Simulation summary

When La4Ag3AuTe8 (#1) is calculated with r2SCAN, the ΔE_f is -1.2 eV/atom.
We ran r2SCAN on Mg2SnF6 (#162) and found that its energy offset between the first and second valence bands is 2.82 eV.
We ran r2SCAN on LaTi2Pt2 (#139) and found that its stiffness matrix element C11 is 203 GPa, its stiffness matrix element C12 is 91.2 GPa, its stiffness matrix element C13 is 100 GPa, its stiffness matrix element C33 is 163 GPa, its stiffness matrix element C44 is 31.7 GPa and its stiffness matrix element C66 is 44.8 GPa.
We ran MACE-MPA-0+D3(BJ) (machine-learned potential) on CuC4N2H4Cl2 (#12) (at a pressure of 6 GPa) and found that its frequency of the lowest Γ-point optical mode (negative values denote imaginary frequencies) is 119.4 cm⁻¹.